With r2SCAN meta-GGA, we obtain for ScInO₃ in #194 (300 K) a lattice thermal conductivity κL of 13 W/m-K, a lattice contribution to thermal conductivity in the isotopically pure limit of 13 W/m-K, a lattice contribution to the thermal conductivity with 100 nm grains of 8.6 W/m-K, a thermal diffusivity α (lattice only) of 5.0 mm²/s, a volumetric heat capacity at constant volume of 2.53 MJ/(m³ K) and a heat-capacity-weighted mean anharmonic linewidth relative to frequency (%) of 2.2.

Calculations on Zn₃Al₂Te₆ in #146 (600 K) with r²SCAN+rVV10 yield a lattice thermal conductivity κL of 2.2 W/m-K, a lattice contribution to thermal conductivity in the isotopically pure limit of 2.3 W/m-K, a lattice contribution to the thermal conductivity with 100 nm grains of 1.4 W/m-K, a thermal diffusivity α (lattice only) of 1.6 mm²/s, a volumetric heat capacity at constant volume of 1.37 MJ/(m³ K) and a heat-capacity-weighted mean anharmonic linewidth relative to frequency (%) of 3.2.

With r2SCAN meta-GGA, we obtain for CuMg(SeO3)2 in C2/m (at 300 K) a lattice thermal conductivity κL of 8.8 W/m-K, a lattice contribution to thermal conductivity in the isotopically pure limit of 8.9 W/m-K, a lattice contribution to the thermal conductivity with 100 nm grains of 5.7 W/m-K, a thermal diffusivity α (lattice only) of 3.8 mm²/s, a volumetric heat capacity at constant volume of 2.31 MJ/(m³ K) and a heat-capacity-weighted mean anharmonic linewidth relative to frequency (%) of 2.0.

With r2SCAN meta-GGA, we obtain for juangodoyite Na₂Cu(CO₃)₂ (300 K) a lattice thermal conductivity (κl) along [100] of 1.2 W/m-K and a lattice thermal conductivity along the b axis of 1.9 W/m-K.

With r2SCAN meta-GGA, we obtain for Sm(OH)₂Cl in #62 (300 K) a lattice thermal conductivity κL of 4.2 W/m-K, a lattice contribution to thermal conductivity in the isotopically pure limit of 4.3 W/m-K, a lattice contribution to the thermal conductivity with 100 nm grains of 3.2 W/m-K, a thermal diffusivity α (lattice only) of 1.9 mm²/s and a volumetric heat capacity at constant volume of 2.26 MJ/(m³ K).

With r2SCAN meta-GGA, we obtain for SrAcAl₃O₇ in #35 (600 K) a lattice thermal conductivity κL of 2.2 W/m-K, a lattice contribution to thermal conductivity in the isotopically pure limit of 2.2 W/m-K, a lattice contribution to the thermal conductivity with 100 nm grains of 1.9 W/m-K, a thermal diffusivity α (lattice only) of 0.82 mm²/s, a volumetric heat capacity at constant volume of 2.68 MJ/(m³ K) and a heat-capacity-weighted mean anharmonic linewidth relative to frequency (%) of 4.0.

With r²SCAN+U, we obtain for BaW₂O₆ in #12 (600 K) a lattice thermal conductivity κL of 1.9 W/m-K, a lattice contribution to thermal conductivity in the isotopically pure limit of 1.9 W/m-K, a lattice contribution to the thermal conductivity with 100 nm grains of 1.7 W/m-K, a thermal diffusivity α (lattice only) of 0.78 mm²/s, a volumetric heat capacity at constant volume of 2.45 MJ/(m³ K) and a heat-capacity-weighted mean anharmonic linewidth relative to frequency (%) of 5.3.

With r2SCAN meta-GGA, we obtain for TaNbO2N2 in C2/m (at 300 K) a lattice thermal conductivity κL of 8.1 W/m-K, a lattice contribution to thermal conductivity in the isotopically pure limit of 8.1 W/m-K, a lattice contribution to the thermal conductivity with 100 nm grains of 5.2 W/m-K, a thermal diffusivity α (lattice only) of 3.6 mm²/s, a volumetric heat capacity at constant volume of 2.28 MJ/(m³ K) and a heat-capacity-weighted mean anharmonic linewidth relative to frequency (%) of 2.2.

Calculations on MnF₄ in #14 (300 K) with r²SCAN+U+rVV10 yield a lattice thermal conductivity (κl) along [100] of 1.0 W/m-K, a lattice thermal conductivity along the b axis of 2.2 W/m-K and a lattice thermal conductivity κl in the c direction of 3.4 W/m-K.

Calculations on Li2SiO3 in Cmc21 (at 600 K) with r2SCAN meta-GGA yield a lattice thermal conductivity (κl) along [100] of 5.2 W/m-K, a lattice thermal conductivity along the b axis of 6.0 W/m-K and a lattice thermal conductivity κl in the c direction of 7.8 W/m-K.

With r2SCAN meta-GGA, we obtain for Nb₃Sb₂Te₅ in #217 (300 K) a lattice thermal conductivity κL of 10 W/m-K, a lattice contribution to thermal conductivity in the isotopically pure limit of 10 W/m-K, a lattice contribution to the thermal conductivity with 100 nm grains of 4.7 W/m-K, a thermal diffusivity α (lattice only) of 6.1 mm²/s, a volumetric heat capacity at constant volume of 1.63 MJ/(m³ K) and a heat-capacity-weighted mean anharmonic linewidth relative to frequency (%) of 0.46.

Calculations on ZnGaAlO₄ in #74 (300 K) with r2SCAN meta-GGA yield a lattice thermal conductivity κL of 24 W/m-K, a lattice contribution to thermal conductivity in the isotopically pure limit of 24 W/m-K, a lattice contribution to the thermal conductivity with 100 nm grains of 11 W/m-K, a thermal diffusivity α (lattice only) of 7.9 mm²/s, a volumetric heat capacity at constant volume of 3.01 MJ/(m³ K) and a heat-capacity-weighted mean anharmonic linewidth relative to frequency (%) of 1.2.